DFT results

## Zn8Se7S (F-43m), (100) surface, ending in half a plane of Zn over 4 Se, from the bulk band edges
HSE results
surface ionization potential (IP): 5.9 eV

## TlAg$_2$MoCl$_6$ (R$\bar{3}$)
HSE results
calculated direct band gap: 3.49 eV

## Sc$_2$Zr$_3$Si$_4$ (P2$_1$/c)
r²SCAN results
volume-normalized absorption cross section of a small nanosphere in water (400–700 nm): 14 μm²/μm³
volume-normalized absorption cross section of a small nanosphere in water (700–1350 nm): 6.7 μm²/μm³

## Na3GaB4O9 (P21/m)
r²SCAN shifted to the HSE06 gap results
refractive index in the long-wavelength limit: 1.57
optical dielectric constant: 2.45
refractive index n (λ = 589 nm): 1.58
birefringence in the long-wavelength limit: 0.044
birefringence at 589 nm: 0.046
Abbe number: 73

## Pd$_4$Au$_3$Ge (I4/mmm)
r²SCAN results
Pd 4d projected DOS at the Fermi level (states/eV per Pd atom): 0.33
Au 5d projected DOS at the Fermi level (states/eV per Au atom): 0.15
Ge 4s projected DOS at the Fermi level (states/eV per Ge atom): 0.065
Ge 4p projected DOS at the Fermi level (states/eV per Ge atom): 0.59

## AgTeO$_3$ (P2$_1$/c)
r²SCAN results
stiffness matrix element C$_{46}$: -4.0 GPa

## ZrSnGe$_2$ (Cmcm)
r²SCAN results
ρ$_{calc}$: 7.06 g/cm3
decomposition energy ΔE$_d$ (compound minus competing phases): 107 meV per atom
E$_{coh}$ per atom: 4.54 eV/atom
electronic density of states at the Fermi level N(E$_F$): 0.26 per eV per atom

## Sc$_4$Bi$_3$Se (Cmmm)
r²SCAN+rVV10 results
optical dielectric constant (real part, 633 nm): 7.9
absorptive part ε$_2$ of the complex permittivity for 633 nm light: 13

## C$_{18}$H$_{10}$Cl$_2$N$_2$O (P$\bar{1}$)
r²SCAN+rVV10 results
calculated E$_g$: 3.1 eV

## Rb4U5O16Cl2 (P21/c)
r²SCAN shifted to the HSE06 gap with spin–orbit coupling results
refractive index in the long-wavelength limit: 1.86
optical dielectric constant: 3.48
refractive index n (λ = 589 nm): 1.91
birefringence in the long-wavelength limit: 0.017
birefringence at 589 nm: 0.022
Abbe number: 24

## olivine LiInGeO$_4$
r²SCAN results
electron DOS effective mass: 0.34 m_0
N$_c$ at 300 K: 5e+18 per cm³
energy separation to the next conduction band: 1.71 eV
m$_h$: 2.4 m_0
m$_h$* (DOS): 4.6 m_0
effective density of states in the valence band at 300 K: 2.5e+20 per cm³

## Li2Ni19Si6O32 (C2/m)
r²SCAN results
bulk modulus B$_0$: 206 GPa